First-principles data

| Formula | Space group | Method | Remark | Result |
|---|---|---|---|---|
| Cs<sub>3</sub>Sc<sub>8</sub>Zr<sub>4</sub>O<sub>8</sub>N<sub>8</sub> | Cm | r2SCAN+rVV10 | - | magnetic moment 0.00 μB/formula unit |
| BaSrCaRuO<sub>6</sub> | F-43m | HSEsol | not the ground state | net moment per formula unit 2.0 μB |
| Hf2TaN4 | C2/m | r2SCAN | - | net magnetic moment 0.00 μB/formula unit |
| CdIn<sub>2</sub>SiAs<sub>4</sub> | I-42m | HSE06+D3 | - | magnetic moment 0.00 μB/formula unit |
| MnCo<sub>3</sub>Ga<sub>2</sub> | Cmmm | r2SCAN | other calculations of this phase find no net moment | net magnetic moment 5.36 μB/formula unit |
| Ba<sub>2</sub>H<sub>6</sub>CoO<sub>6</sub> | P2<sub>1</sub>/c | HSE06 | other calculations of this phase find no net moment | magnetic moment per formula unit 3.0 μB |
| MnO | I-4m2 | r2SCAN | - | magnetic moment per formula unit 0.00 μB |
| SmCuO<sub>3</sub> | Pm-3m | PBEsol+SOC | another spin order may be lower | net magnetic moment 4.87 μB/formula unit |